Simulation summary

1. magnesium manganese telluride MgMn₃Te₄ (P4̄m2): r2SCAN+rVV10 and PBEsol+U highest infrared-active longitudinal optical mode frequency 296 1/cm
2. radium strontium iodide RaSrI₄ (R3̄m): r2SCAN+rVV10 conduction-band effective mass parallel to the ab plane 0.54 m_0, conduction-band effective mass along c 0.52 m_0
3. silver scandium hafnium sulfide Ag₂Sc₂HfS₆ (P3̄1m): DFT (r2SCAN) square root of the per-axis mean-square displacement (MSD) of Ag at 0 K 0.059 angstrom, square root of the per-axis mean-square displacement (MSD) of Sc at 0 K 0.047 angstrom, square root of the per-axis mean-square displacement (MSD) of Hf at 0 K 0.034 angstrom, square root of the per-axis mean-square displacement (MSD) of S at 0 K 0.050 angstrom
4. mercury cadmium telluride HgCdTe₂ (Cm): r2SCAN+rVV10 second-order elastic constant C44 11.6 GPa, second-order elastic constant C55 16.3 GPa, second-order elastic constant C66 11.0 GPa, second-order elastic constant C15 6.5 GPa, second-order elastic constant C25 -3.1 GPa, second-order elastic constant C35 -1.0 GPa
5. Ca₃AlTi₂Si₃O₁₄F (P1̄): DFT (r2SCAN) energy above the convex hull 4 meV atom⁻¹, cohesive energy 6.44 eV per atom, crystal density 3.50 g/cm³
6. CuCd₂(PO₄)₂ (P1̄), at 300 K: DFT (r2SCAN) 50% thermal conductivity accumulation frequency 46 1/cm, 90% thermal conductivity accumulation frequency 147 1/cm
7. LuCo (Cmcm): PBEsol+SOC (remark: doubtful: the average over energy may be far from the value at the Fermi level itself, and can even change the other way) density of states within about 0.2 eV of the Fermi energy 0.964 states/eV per atom
8. Ag₃CuIn intermetallic (Pnma), (100) surface, 10.5 Å film: PET-OMAD-S (machine-learned potential) surface formation energy 1.22 J/m2
9. LuHCl₂ (P6₃/mmc): r2SCAN+rVV10 Lu–H nearest-neighbor distance 2.09 angstrom, Lu–Cl nearest-neighbor distance 2.72 angstrom
10. C₂Cl₆Zn (P2₁/c), at 2 GPa: r2SCAN+D3(BJ) average electron effective mass 1.15 m_0
11. sodium actinium neptunium chloride Na₂AcNpCl₈ (P2/m): r2SCAN+rVV10 energy above the convex hull 60 meV atom⁻¹, cohesive energy 4.28 eV per atom, crystal density 4.16 g/cm³, formation energy E_f calculated with spin–orbit coupling (SOC) -2.452 eV per atom
12. FeNi₄Cu intermetallic (C2/m): DFT (r2SCAN) average volume per atom 10.8 Å³/atom